{"compound": "zinc blende gallium(III) phosphide", "space_group": "F-43m", "method": "SCAN", "conventional cell volume (8 atoms) [Å³]": 164.1, "volume per atom [Å³]": 20.52}
{"compound": "InAgCa₂", "space_group": "P4/mmm", "method": "r2SCAN+SOC", "unit-cell volume (Z = 1) [Å³]": 107.0}
{"compound": "ScRbCl₂F₂", "space_group": "P4/mmm", "method": "r2SCAN meta-GGA", "unit-cell volume [Å³]": 140.2, "number of formula units Z": 1}
{"compound": "CrSb₃O₆", "space_group": "Ima2", "method": "r2SCAN+U", "volume of the unit cell (40 atoms) [Å³]": 664.8, "volume per atom [Å³]": 16.62}
{"compound": "Cs₂SiCl₅I", "space_group": "I4mm", "method": "r2SCAN meta-GGA", "unit cell volume (18 atoms) [Å³]": 590.9, "volume per atom [Å³]": 32.83}
{"compound": "SnCrAgS₄", "space_group": "Imma", "method": "r2SCAN meta-GGA", "cell volume V [Å³]": 576.0, "number of formula units Z": 4, "volume per atom [Å³]": 20.57}
{"compound": "C₆H₈N₂O₄S", "space_group": "P2₁/m", "method": "r2SCAN+D3(BJ)", "cell volume V [Å³]": 419.7, "number of atoms in the cell": 42}
{"compound": "AuMgBa₂", "space_group": "P4/mmm", "method": "PET-MAD-S 1.6 (machine-learned potential)", "unit-cell volume (Z = 1) [Å³]": 142.9}
{"compound": "FeMnZrP₂", "space_group": "F222", "method": "HSE06 hybrid DFT", "unit cell volume (20 atoms) [Å³]": 252.3}
{"compound": "ScAgS₂", "space_group": "R3m", "method": "DFT (PBEsol)", "unit cell volume (hexagonal axes) [Å³]": 240.4, "number of atoms in the cell": 12}
{"compound": "CeRb₄O₄", "space_group": "P-1", "method": "r2SCAN meta-GGA", "volume of the unit cell (Z = 2) [Å³]": 441.5}
{"compound": "GaTi₂", "space_group": "P6₃/mmc", "method": "r2SCAN meta-GGA", "unit cell volume [Å³]": 96.66, "number of formula units Z": 2}
{"compound": "HgCdSSe", "space_group": "R3m", "method": "SCAN", "unit-cell volume (hexagonal axes) [Å³]": 325.8, "number of formula units Z": 3}
{"compound": "AlSc₂N₃", "space_group": "Pnma", "method": "r2SCAN meta-GGA", "volume of the conventional unit cell [Å³]": 320.6, "number of formula units Z": 4}
{"compound": "Hg₂Ag₄SiGeS₈", "space_group": "Pm", "method": "MACE-MPA-0 (machine-learned potential)", "unit cell volume [Å³]": 376.9, "number of formula units Z": 1}
{"compound": "ordered W₀.₅Mo₀.₅Te₀.₇₅S₀.₂₅Se", "space_group": "Pm", "method": "PBE+D3(BJ)", "unit-cell volume (12 atoms) [Å³]": 252.4}
{"compound": "Ga₂Co₃", "space_group": "P4/mmm", "method": "r2SCAN meta-GGA", "volume of the unit cell [Å³]": 116.0, "number of formula units Z": 2, "volume per atom [Å³]": 11.60}
{"compound": "Hf₃ZrSe₈", "space_group": "R-3m", "method": "r2SCAN+rVV10", "volume of the conventional unit cell (hexagonal axes) [Å³]": 935.6, "number of formula units Z": 3}
{"compound": "SnGaMg₄", "space_group": "P4/mmm", "method": "DFT-LDA", "unit cell volume (Z = 1) [Å³]": 138.1, "volume per atom [Å³]": 23.01}
{"compound": "ordered Mg₀.₂₅Zn₀.₇₅O", "space_group": "Pmn2₁", "method": "r2SCAN meta-GGA", "unit cell volume [Å³]": 189.0, "number of atoms in the cell": 16, "volume per atom [Å³]": 11.81}
{"compound": "MgCdScN", "space_group": "P2/m", "method": "r2SCAN meta-GGA", "unit-cell volume (Z = 2) [Å³]": 144.4}
{"compound": "Sc₂LaN", "space_group": "R-3m", "method": "MS-PBEl", "cell volume V (hexagonal axes) [Å³]": 251.6, "number of atoms in the cell": 12}
{"compound": "SnZn₅Ca₆", "space_group": "Immm", "method": "PET-OMat-S (machine-learned potential)", "conventional cell volume [Å³]": 616.3, "number of formula units Z": 2, "volume per atom [Å³]": 25.68}
{"compound": "Ba2HgZnO4", "space_group": "P2", "method": "DFT (PBE)", "volume of the conventional unit cell (24 atoms) [Å³]": 457.7}
{"compound": "Zn₂Pd₅Cd", "space_group": "P4/mmm", "method": "MACE-MPA-0 (machine-learned potential)", "volume of the unit cell [Å³]": 250.0, "number of formula units Z": 2, "volume per atom [Å³]": 15.62}
{"compound": "B2 ZnSc", "method": "rev-vdW-DF2", "unit-cell volume (Z = 1) [Å³]": 37.01}
{"compound": "Rh₂Cr₂VTa₇", "space_group": "Cm", "method": "HSE06 hybrid DFT", "cell volume V [Å³]": 379.7, "number of formula units Z": 2}
{"compound": "rhombohedral indium sesquioxide", "method": "HSE06 hybrid DFT", "unit cell volume (hexagonal axes) [Å³]": 380.4, "number of atoms in the cell": 30}
{"compound": "Ti5Al8B26", "space_group": "P6/mmm", "method": "r2SCAN meta-GGA", "unit cell volume (Z = 1) [Å³]": 330.7, "volume per atom [Å³]": 8.480}
{"compound": "SnLa₂I₈", "space_group": "C2/m", "method": "r2SCAN+rVV10", "cell volume V [Å³]": 897.8, "number of atoms in the cell": 22}
{"compound": "SnTe (tin monotelluride)", "space_group": "Pnma", "method": "r2SCAN+rVV10", "cell volume V (8 atoms) [Å³]": 259.1, "volume per atom [Å³]": 32.39}
{"compound": "Al₂SbBi", "space_group": "I-42d", "method": "DFT (PBEsol)", "cell volume V [Å³]": 488.4, "number of formula units Z": 4}